r2SCAN meta-GGA gives GaCu<sub>3</sub>Ti (space group Cmcm, orthorhombic) a stiffness coefficient c<sub>11</sub> of 260 GPa, a stiffness coefficient c<sub>12</sub> of 143 GPa, a stiffness coefficient c<sub>13</sub> of 59.2 GPa, a stiffness coefficient c<sub>22</sub> of 164 GPa, a stiffness coefficient c<sub>23</sub> of 136 GPa and a stiffness coefficient c<sub>33</sub> of 258 GPa.
r2SCAN+rVV10 with HSE06 band edges predicts that Sr-ended orthorhombic perovskite-type SrHfO<sub>3</sub>(101) covered by Cu(111) has a φ<sub>Bn</sub> of 2.52 eV.
r2SCAN meta-GGA predicts that L12 Ni<sub>3</sub>Mn (space group Pm-3m, cubic) ([110] axis strained by +2%, remaining dimensions unchanged) has a lowest zone-center optical phonon frequency (negative if imaginary) of 202.7 1/cm.
DFT (PBEsol) gives Os<sub>3</sub>Nb<sub>2</sub>Zr<sub>3</sub> (space group P6<sub>3</sub>/mcm, hexagonal) a bulk modulus of 199 GPa.
r2SCAN meta-GGA predicts that Rh<sub>2</sub>NiTa<sub>2</sub> (space group Cmc2<sub>1</sub>, orthorhombic) has a Ta 5d projected DOS at the Fermi level (states/eV per Ta atom) of 0.48, a Ni 3d projected DOS at the Fermi level (states/eV per Ni atom) of 0.23 and a Rh 4d projected DOS at the Fermi level (states/eV per Rh atom) of 0.30.
HSE03 gives SiSe2 (space group I-42d) (+3.6% biaxial strain in the (001) plane) a theoretical minimum direct energy gap of 3.371 eV.
HSE06 hybrid DFT gives C<sub>16</sub>H<sub>12</sub>N<sub>2</sub>O (space group P1, triclinic) a theoretical bandgap of 3.8 eV.
r2SCAN meta-GGA gives CaLa2Ag9 (space group R-3m) a V<sub>zz</sub>(Ca) of 1.97 ×10²¹ V/m², a η of the EFG at Ca of 0.00, an unsigned quadrupole coupling constant (QCC) of Ca of 1.95 MHz, a highest Ca NQR frequency of 0.417 MHz, a V<sub>zz</sub>(La) of -4.79 ×10²¹ V/m² and a η of the EFG at La of 0.00.
r2SCAN+rVV10 predicts that Fd-3m Mg2GeO4(110) on F-43m TiNiSn(110) has a W<sub>sep</sub> of 2.68 J m⁻² and a minimum interfacial distance of 1.85 angstrom.
DFT (PBEsol) gives the (100) surface plane of Ta<sub>2</sub>Ge (space group Pnma, orthorhombic) (film thickness 13.6 Å) an average DOS within approximately ±0.2 eV of the Fermi level of 0.580 states/eV per atom.
r2SCAN meta-GGA gives Hf10AgSb5 (space group I422) a formation energy of -0.5 eV/atom.
r2SCAN meta-GGA predicts that NiAsS (space group Pmn2<sub>1</sub>, orthorhombic) has a Ni atomic magnetic moment μ(Ni) of 0.55 μ_B and a S atomic magnetic moment μ(S) of 0.08 μ_B.
r2SCAN+rVV10 predicts that the CuAu-type NbIr(100)/β-ZrMo<sub>2</sub>O<sub>8</sub>(001) interface has a minimum interfacial distance of 1.98 angstrom and an interface dipole barrier of -1.28 eV.
r2SCAN+rVV10 gives K2LiSrBr5 (space group Cmc21) an electron effective mass along the a axis of 0.34 m0, an electron effective mass along the c axis of 0.41 m0 and a conduction-band effective mass along b of 0.47 m0.
r2SCAN meta-GGA gives PtBaGeSi<sub>2</sub> (space group I4mm, tetragonal) an intraband plasma frequency of 4.50 eV, an rms Fermi velocity ⟨v_F²⟩^(1/2) of 7.02 ×10⁵ m/s, a λ × ρ<sub>0</sub> of 17.9 ×10⁻¹⁶ Ω m², a minimum plasma energy ħω_p of 3.54 eV, a largest principal value of ω<sub>p</sub> of 4.92 eV and a resistivity scaling figure of merit ρλ for the best axis of 15.6 ×10⁻¹⁶ Ω m².
TASK gives pyrite-type SnO2 (space group Pa-3) a theoretical E<sub>g</sub>,dir^TASK − E<sub>g</sub>,fund^TASK of 0.10 eV.
r2SCAN meta-GGA gives NiCo<sub>4</sub>Sc<sub>5</sub> (space group P4/mmm, tetragonal) a mean imaginary part of the interband dielectric function from 800 to 2500 nm of 20.
DFT (PBEsol) predicts that a (110)-cut slab of MgCaSrP<sub>2</sub> (roughly 8 angstroms thick, using the ordered phase's crystallographic axes) has a valence band maximum below the vacuum level of 3.1 eV.
HSE06+SOC predicts that positive charge carriers (holes) in MoLi<sub>6</sub>N<sub>4</sub> (space group P4<sub>2</sub>/nmc, tetragonal) has a thermopower at 300 K for a doping level of 1e+18 cm⁻³ of 593 μV/K, a thermopower at 300 K for a doping level of 1e+19 cm⁻³ of 396 μV/K, a thermopower at 300 K for a doping level of 1e+20 cm⁻³ of 210 μV/K and a thermopower at 300 K for a doping level of 1e+21 cm⁻³ of 96 μV/K.
r2SCAN+rVV10 gives Ga<sub>2</sub>Te<sub>2</sub>S (space group Cc, monoclinic) (calculated at 600 K) a 100 × F<sub>cubic</sub>/F<sub>harmonic</sub> at classical thermal displacements of 27, a percent of heat-carrying phonon scattering due to four-phonon processes of 18 and a Wigner coherence term as a percentage of total κ<sub>L</sub> of 6.
r2SCAN meta-GGA predicts that PtYSr<sub>2</sub>O<sub>6</sub> (space group P2<sub>1</sub>/c, monoclinic) has a F<sub>vib</sub> including zero-point energy at 50 K of 55 meV/atom, a F<sub>vib</sub> including zero-point energy at 100 K of 53 meV/atom, a F<sub>vib</sub> including zero-point energy at 200 K of 41 meV/atom, a F<sub>vib</sub> including zero-point energy at 298 K of 20 meV/atom, a F<sub>vib</sub> including zero-point energy at 600 K of -81 meV/atom and a F<sub>vib</sub> including zero-point energy at 1000 K of -271 meV/atom.
DFT (PBEsol) gives Ni substituting for Al in Ca4Al6O13 (space group I-43m) (1 in 12) a net spin magnetic moment per cell of 3 μ_B and a maximum local spin moment of 1.827 μ_B.
r2SCAN meta-GGA predicts that BaIr2O6 (space group P-31m) has a formation energy of -1.4 eV/atom.
r2SCAN with HSE06 band edges predicts that O vacancy in zircon-type ScPO4 (space group I41/amd) (in the growth that favours it most) has a formation energy with the Fermi level at midgap of 1.31 eV.
r2SCAN meta-GGA gives a neutral In vacancy in Zr2InN (space group P63/mmc) (In-rich) an E<sub>f</sub> of 2.6 eV.
r2SCAN meta-GGA predicts that ZnAuYb (space group Pnma, orthorhombic) has a bulk modulus of 78 GPa.
r2SCAN meta-GGA predicts that PbLi<sub>4</sub>O<sub>4</sub> (space group Cmcm, orthorhombic) has an rms displacement u<sub>rms</sub> of O along [100] at T = 298 K of 0.087 angstrom, an rms displacement of O along the b axis at 298 K of 0.094 angstrom and a square root of the c-axis mean-square displacement (MSD) of O at 298 K of 0.086 angstrom.
r2SCAN meta-GGA predicts that AuAg<sub>2</sub>Mg (space group I-4m2, tetragonal) has a σ<sub>abs</sub>/V for a small spherical nanoparticle in water at λ = 400–700 nm of 25 μm²/μm³ and a σ<sub>abs</sub>/V for a small spherical nanoparticle in water at λ = 700–1350 nm of 0.96 μm²/μm³.
a fit to the RPA's screening (on r2SCAN's bands) gives Ga<sub>2</sub>BiS<sub>4</sub> (space group P4/nnc, tetragonal) an inverse range of the dielectric screening of 1.21 Å⁻¹.
HSE06 hybrid DFT gives AmCe<sub>2</sub>O<sub>6</sub> (space group P-3m1, trigonal) a theoretical bandgap of 1.6 eV.
r2SCAN meta-GGA gives Cu<sub>3</sub>Pd<sub>4</sub>As<sub>2</sub> (space group P-3m1, trigonal) an As 4p orbital occupancy per atom of 3.5 and a centroid of the occupied As 4p PDOS (E<sub>F</sub> = 0) of -4.91 eV.
r2SCAN meta-GGA predicts that Zn<sub>5</sub>Ni (space group Amm2, orthorhombic) has an unscreened plasma energy of the conduction electrons of 7.23 eV, a smallest principal value of unscreened ħω_p of 6.62 eV, a lowest plasmon energy of 13.11 eV, an opaque-surface solar absorptance α<sub>sol</sub> of 30 %, a visible light transmittance of a 10 nm film of 16 % and a width of the photon-energy range with hyperbolic dispersion of 0.00 eV.